Calculated properties

Ca2F6Pd (Cmce, #64), electrons as charge carriers | HSE06 with spin–orbit coupling (remark: The electrons are so heavy that they may hop rather than move in bands, which the calculation assumes) | maximum S²σ/τ at 600 K: 1.6 ×10¹⁰ W/(m K² s) | maximum S²σ/τ at 900 K: 1.1 ×10¹⁰ W/(m K² s)
SrRh2Zn2B (P4/mmm) | DFT-r2SCAN (remark: metallic, and in good metals electrons carry most of the heat) | bulk/shear modulus ratio: 1.62 | v_l: 5.25 km/s | transverse speed of sound: 3.06 km/s | Debye sound velocity v_D: 3.39 km/s | characteristic Debye temperature Θ: 396 K | minimum phonon thermal conductivity: 0.97 W/(m·K)